Formula & Symmetry & Functional & Result \\
\hline
LaIrSe3 & Pnma & r2SCAN & mean La Bader volume 20.9 Å³; mean Ir Bader volume 17.8 Å³; mean Se Bader volume 24.4 Å³ \\
Nb2NiOsSn2 & I-42d & r2SCAN & mean Nb Bader volume 15.7 Å³; mean Ni Bader volume 16.3 Å³; mean Os Bader volume 23.7 Å³; mean Sn Bader volume 21.2 Å³ \\
Zr₂CoRh & #31 & r2SCAN & mean Zr Bader volume 14.3 Å³; mean Co Bader volume 18.0 Å³; mean Rh Bader volume 22.5 Å³ \\
RhPt₅B₃ & #12 & r2SCAN & mean Rh Bader volume 15.3 Å³; mean Pt Bader volume 17.3 Å³; mean B Bader volume 5.5 Å³ \\
AcV₃(BO₃)₄ & #146 & r²SCAN+U & mean Ac Bader volume 20.1 Å³; mean V Bader volume 8.1 Å³; mean B Bader volume 1.5 Å³; mean O Bader volume 13.3 Å³ \\
LaVGe3 & P63/mmc & r2SCAN & mean La Bader volume 21.1 Å³; mean V Bader volume 12.0 Å³; mean Ge Bader volume 21.9 Å³ \\
Zr4AsN3 & P63/mmc & r2SCAN & mean Zr Bader volume 12.4 Å³; mean As Bader volume 22.5 Å³; mean N Bader volume 13.0 Å³ \\
W₂Mo & #139 & r2SCAN & mean W Bader volume 16.3 Å³; mean Mo Bader volume 14.9 Å³ \\
LiPmS₂ & #166 & r2SCAN & mean Li Bader volume 4.1 Å³; mean Pm Bader volume 18.0 Å³; mean S Bader volume 32.6 Å³ \\
La3IrPt2 & C2/m & r2SCAN & mean La Bader volume 22.9 Å³; mean Ir Bader volume 29.3 Å³; mean Pt Bader volume 29.4 Å³ \\
LaBiO₃ & #161 & r2SCAN & mean La Bader volume 19.8 Å³; mean Bi Bader volume 20.3 Å³; mean O Bader volume 15.2 Å³ \\
V₃Mn₄Ge & #47 & r2SCAN & mean V Bader volume 12.0 Å³; mean Mn Bader volume 14.1 Å³; mean Ge Bader volume 17.6 Å³ \\
VCrMn₂ & #123 & r2SCAN & mean V Bader volume 12.0 Å³; mean Cr Bader volume 13.7 Å³; mean Mn Bader volume 14.8 Å³ \\
Cu2C3S3 & P-1 & r2SCAN & mean Cu Bader volume 13.8 Å³; mean C Bader volume 9.2 Å³; mean S Bader volume 20.9 Å³ \\
Ca₅Ge₂P & #55 & r2SCAN & mean Ca Bader volume 16.2 Å³; mean Ge Bader volume 49.6 Å³; mean P Bader volume 42.9 Å³ \\
Hf₃Co₄As₄ & #6 & r2SCAN & mean Hf Bader volume 13.4 Å³; mean Co Bader volume 13.0 Å³; mean As Bader volume 19.9 Å³ \\
FeVCl6 & C2/c & r²SCAN+U+rVV10 & mean Fe Bader volume 9.1 Å³; mean V Bader volume 9.2 Å³; mean Cl Bader volume 27.8 Å³ \\
Rb₂PmBiS₄ & #10 & r²SCAN+rVV10 & mean Rb Bader volume 27.6 Å³; mean Pm Bader volume 18.7 Å³; mean Bi Bader volume 22.4 Å³; mean S Bader volume 32.9 Å³ \\
TiPdCu₄ & #216 & r2SCAN & mean Ti Bader volume 10.4 Å³; mean Pd Bader volume 17.9 Å³; mean Cu Bader volume 12.0 Å³ \\
C3BiH9 & P-1 & r²SCAN+rVV10 & mean C Bader volume 13.1 Å³; mean Bi Bader volume 31.5 Å³; mean H Bader volume 7.1 Å³ \\
ordered Ba₀.₅Sr₀.₅F₂ & #141 & r2SCAN & mean Ba Bader volume 23.7 Å³; mean Sr Bader volume 16.9 Å³; mean F Bader volume 16.2 Å³ \\
SrRh₂SiP & #107 & r2SCAN & mean Sr Bader volume 16.9 Å³; mean Rh Bader volume 18.4 Å³; mean Si Bader volume 15.2 Å³; mean P Bader volume 18.6 Å³ \\
Zr₃ZnAl & #63 & r2SCAN & mean Zr Bader volume 18.4 Å³; mean Zn Bader volume 20.2 Å³; mean Al Bader volume 23.0 Å³ \\
Ti₂Fe₂CoRhGa₂ & #115 & r2SCAN & mean Ti Bader volume 9.0 Å³; mean Fe Bader volume 13.0 Å³; mean Co Bader volume 13.8 Å³; mean Rh Bader volume 17.5 Å³; mean Ga Bader volume 12.4 Å³ \\
WMnRu₂ & #225 & r2SCAN & mean W Bader volume 14.3 Å³; mean Mn Bader volume 10.1 Å³; mean Ru Bader volume 16.5 Å³ \\
Na₃B₂₀ & #65 & r2SCAN & mean Na Bader volume 8.5 Å³; mean B Bader volume 9.6 Å³ \\
Am₂AtBr₃ & #186 & r²SCAN+rVV10 & mean Am Bader volume 24.8 Å³; mean At Bader volume 52.6 Å³; mean Br Bader volume 39.8 Å³ \\
Mg6PdAu3 & P21/m & r2SCAN & mean Mg Bader volume 6.3 Å³; mean Pd Bader volume 35.9 Å³; mean Au Bader volume 34.7 Å³ \\
trirutile LiNbWO₆ & - & r2SCAN & mean Li Bader volume 3.2 Å³; mean Nb Bader volume 8.9 Å³; mean W Bader volume 9.1 Å³; mean O Bader volume 13.4 Å³ \\
RbTeSe & #5 & r²SCAN+rVV10 & mean Rb Bader volume 30.3 Å³; mean Te Bader volume 43.9 Å³; mean Se Bader volume 40.8 Å³ \\
CaCoGa4 & Pmma & r2SCAN & mean Ca Bader volume 13.6 Å³; mean Co Bader volume 14.6 Å³; mean Ga Bader volume 18.4 Å³ \\
CaLa3In12 & P4/mmm & r2SCAN & mean Ca Bader volume 14.6 Å³; mean La Bader volume 23.8 Å³; mean In Bader volume 28.5 Å³ \\